DFT results

* SrNiIn4 (space group Cmcm): DFT-r2SCAN energy above hull 16 meV/atom, cohesive energy 3.07 eV/atom, states at Fermi level 0.37 per eV per atom, unenhanced Sommerfeld coefficient 5.28 mJ/(mol K²), density 7.14 g/cm³
* Cu₃Al in which silver replaces 4 of 18 copper atoms: DFT-r2SCAN (remark: it fails the test of stability) volume change on forming from the elements -3.22 %, heat of formation -0.121 eV/atom, energy above competing phases 0.067 eV/atom
* Sr₂Hf₃O₈ (space group C2/m): r2SCAN, harmonic ratio of the lowest phonon gap's upper edge to its lower (1 if there is no gap) by r2SCAN 1, zero-point energy by r2SCAN 60.5 meV per atom, vibrational entropy at 298 K by r2SCAN 285 J/(mol K)
* alpha-dysprosium sesquisulfide (Dy2S3): DFT-r2SCAN vibrational entropy (50 K) 16.5 J/(mol K), vibrational entropy (100 K) 52.0 J/(mol K), vibrational entropy (200 K) 114.5 J/(mol K), vibrational entropy (298 K) 159.0 J/(mol K), vibrational entropy (600 K) 242.5 J/(mol K), vibrational entropy (1000 K) 305.5 J/(mol K)
* CaNbIr₂Al(100) slab (space group I-4m2), 6.2 Å thick: PBEsol+DMFT electronic heat capacity coefficient γ 11.205 mJ/(mol K²)
* CsI (space group Fm-3m): r2SCAN+rVV10 isochoric heat capacity (50 K) 41.0 J/(mol K), isochoric heat capacity (100 K) 47.4 J/(mol K), isochoric heat capacity (200 K) 49.2 J/(mol K), isochoric heat capacity (298 K) 49.6 J/(mol K), isochoric heat capacity (600 K) 49.8 J/(mol K), isochoric heat capacity (1000 K) 49.8 J/(mol K); vs measured: CsI (Pm-3m): heat capacity = 51.9 J/(mol K) (298 K)
* Sr₆ZnN (space group C2/m): r2SCAN+rVV10 energy above hull 71 meV/atom, cohesive energy 2.51 eV/atom, states at Fermi level 0.64 per eV per atom, unenhanced Sommerfeld coefficient 12.16 mJ/(mol K²), density 3.19 g/cm³
* BaZn(SeO₄)₂ (space group R-3): DFT-r2SCAN isochoric heat capacity (50 K) 54 J/(mol K), isochoric heat capacity (100 K) 115 J/(mol K), isochoric heat capacity (200 K) 185 J/(mol K), isochoric heat capacity (298 K) 223 J/(mol K), isochoric heat capacity (600 K) 272 J/(mol K), isochoric heat capacity (1000 K) 289 J/(mol K)
* AgAl₃ (space group Cmcm): DFT-PBEsol lowest optical phonon at the zone centre (negative if imaginary) 70.70 cm⁻¹, mean linear thermal expansion coefficient at 300 K 19.72 10⁻⁶/K, mean Grüneisen parameter at 300 K 2.272, heat capacity at constant pressure at 300 K 97.76 J/(mol K), entropy at 298.15 K 131.28 J/(mol K)
* VPt₈, (110)-oriented film, thickness ≈ 12 Å, Ni substituted for the outermost Pt: PBEsol+DMFT electronic heat capacity coefficient γ 37.620 mJ/(mol K²)
* Yb₂Fe₁₇ (space group P6₃/mmc): DFT-r2SCAN energy above hull 58 meV/atom, cohesive energy 4.33 eV/atom, states at Fermi level 0.87 per eV per atom, unenhanced Sommerfeld coefficient 39.1 mJ/(mol K²), density 8.26 g/cm³, formation energy with spin-orbit coupling 0.044 eV/atom; vs measured: density = 8.508 g/cm³ (Th2Ni17 type, X-ray density)
* Ca2Ni4Ga3Ge (space group P-4m2): DFT-r2SCAN energy above hull 59 meV/atom, cohesive energy 3.97 eV/atom, states at Fermi level 0.57 per eV per atom, unenhanced Sommerfeld coefficient 13.4 mJ/(mol K²), density 6.06 g/cm³
* PdSb₂: DFT-r2SCAN volume change on forming from the elements -11.15 %, heat of formation -100.95 kJ/mol, energy above competing phases -16.77 kJ/mol
* Ta2O5 (space group Cmcm): DFT-r2SCAN vibrational entropy (50 K) 11.9 J/(mol K), vibrational entropy (100 K) 38.5 J/(mol K), vibrational entropy (200 K) 92.4 J/(mol K), vibrational entropy (298 K) 138.6 J/(mol K), vibrational entropy (600 K) 240.1 J/(mol K), vibrational entropy (1000 K) 324.1 J/(mol K); vs measured: Ta2O5 (β): standard entropy = 143.1 J/(mol K) (298 K)
* NbW (space group Fd-3m): DFT-r2SCAN lowest optical phonon at the zone centre (negative if imaginary) 171.4 cm⁻¹, mean linear thermal expansion coefficient at 300 K 5.479 10⁻⁶/K, mean Grüneisen parameter at 300 K 1.706, heat capacity at constant pressure at 300 K 48.24 J/(mol K), entropy at 298.15 K 63.68 J/(mol K)
* TlHoTe₂ (space group R-3m): r2SCAN+rVV10 isochoric heat capacity (50 K) 63.6 J/(mol K), isochoric heat capacity (100 K) 87.6 J/(mol K), isochoric heat capacity (200 K) 96.4 J/(mol K), isochoric heat capacity (298 K) 98.4 J/(mol K), isochoric heat capacity (600 K) 99.2 J/(mol K), isochoric heat capacity (1000 K) 99.6 J/(mol K)